## Ba3Ga4Al2 [C2/m]
r2SCAN results
hull distance: 32 meV/atom
cohesive energy (E_coh): 3.20 eV per atom
total density of states (TDOS) at E_F: 0.47 per eV per atom
γ_band: 10.08 mJ/(mol K²)
ρ_calc: 4.86 g/cm^3

## La₆Bi₃As₂Se [C2/m]
r2SCAN+rVV10 results
hull distance: 34 meV/atom
cohesive energy (E_coh): 5.12 eV per atom
total density of states (TDOS) at E_F: 0.24 per eV per atom
γ_band: 6.7 mJ/(mol K²)
ρ_calc: 7.19 g/cm^3
E_form (SOC): -1.633 eV per atom

## Zr₂Re [P4₂/mnm]
r2SCAN results
hull distance: 105 meV/atom
cohesive energy (E_coh): 6.44 eV per atom
total density of states (TDOS) at E_F: 0.92 per eV per atom
γ_band: 6.48 mJ/(mol K²)
ρ_calc: 10.4 g/cm^3
E_form (SOC): -0.127 eV per atom

## Zr₂Cu₂Ga [Immm]
r2SCAN results
hull distance: 85 meV/atom
cohesive energy (E_coh): 4.72 eV per atom
total density of states (TDOS) at E_F: 0.75 per eV per atom
γ_band: 8.85 mJ/(mol K²)
ρ_calc: 7.49 g/cm^3

## Y3Zn3Si [Imm2]
r2SCAN results
hull distance: 64 meV/atom
cohesive energy (E_coh): 3.58 eV per atom
total density of states (TDOS) at E_F: 0.70 per eV per atom
γ_band: 11.48 mJ/(mol K²)
ρ_calc: 5.30 g/cm^3

## Na₂AgPbCl₆ [R3]
r2SCAN+rVV10 results
hull distance: 48 meV/atom
cohesive energy (E_coh): 3.06 eV per atom
total density of states (TDOS) at E_F: 0.26 per eV per atom
γ_band: 6.1 mJ/(mol K²)
ρ_calc: 3.73 g/cm^3
E_form (SOC): -1.395 eV per atom

## FePd2Ag [R3m]
r2SCAN results
hull distance: 56 meV/atom
cohesive energy (E_coh): 4.00 eV per atom
total density of states (TDOS) at E_F: 0.55 per eV per atom
γ_band: 5.20 mJ/(mol K²)
ρ_calc: 10.46 g/cm^3

## Pu4Sb2AsN2 [C2/m]
r2SCAN results
hull distance: 12 meV/atom
cohesive energy (E_coh): 4.64 eV per atom
total density of states (TDOS) at E_F: 0.63 per eV per atom
γ_band: 13.41 mJ/(mol K²)
ρ_calc: 10.54 g/cm^3
E_form (SOC): -1.279 eV per atom

## Ca3NiPt8 [R-3m]
r2SCAN results
hull distance: 53 meV/atom
cohesive energy (E_coh): 5.45 eV per atom
total density of states (TDOS) at E_F: 0.56 per eV per atom
γ_band: 15.7 mJ/(mol K²)
ρ_calc: 13.49 g/cm^3
E_form (SOC): -0.733 eV per atom

## Ti₂NbSn [Cmcm]
r2SCAN results
hull distance: 0.0 meV/atom
cohesive energy (E_coh): 5.12 eV per atom
total density of states (TDOS) at E_F: 0.87 per eV per atom
γ_band: 8.24 mJ/(mol K²)
ρ_calc: 7.09 g/cm^3
E_form (SOC): -0.358 eV per atom

## SrPdSn [P6̄2m]
r2SCAN results
hull distance: 57 meV/atom
cohesive energy (E_coh): 3.80 eV per atom
total density of states (TDOS) at E_F: 0.44 per eV per atom
γ_band: 3.12 mJ/(mol K²)
ρ_calc: 7.06 g/cm^3
E_form (SOC): -0.747 eV per atom

## Y₂Rh₃CuSi₄ [P4̄m2]
r2SCAN results
hull distance: 104 meV/atom
cohesive energy (E_coh): 5.66 eV per atom
total density of states (TDOS) at E_F: 0.51 per eV per atom
γ_band: 12.1 mJ/(mol K²)
ρ_calc: 6.73 g/cm^3

## NbV₂Pd₆ [C2/m]
r2SCAN results
hull distance: 63 meV/atom
cohesive energy (E_coh): 4.78 eV per atom
total density of states (TDOS) at E_F: 0.40 per eV per atom
γ_band: 8.55 mJ/(mol K²)
ρ_calc: 10.16 g/cm^3

## Y₈As₄PSe₃ [R3̄m]
r2SCAN results
hull distance: 9 meV/atom
cohesive energy (E_coh): 5.43 eV per atom
total density of states (TDOS) at E_F: 0.30 per eV per atom
γ_band: 11.2 mJ/(mol K²)
ρ_calc: 5.49 g/cm^3

## CoAlGe [P4/nmm]
r2SCAN results
hull distance: 95 meV/atom
cohesive energy (E_coh): 4.33 eV per atom
total density of states (TDOS) at E_F: 0.31 per eV per atom
γ_band: 2.19 mJ/(mol K²)
ρ_calc: 6.24 g/cm^3

## Pd₃Au₃In [R3̄m]
r2SCAN results
hull distance: 95 meV/atom
cohesive energy (E_coh): 3.79 eV per atom
total density of states (TDOS) at E_F: 0.27 per eV per atom
γ_band: 4.48 mJ/(mol K²)
ρ_calc: 13.37 g/cm^3
E_form (SOC): -0.221 eV per atom